Calculated properties

Within DFT (PBEsol), Ru3InSiGe (space group I4/mmm) is found to have a volume of the conventional unit cell (24 atoms) of 336.1 Å³.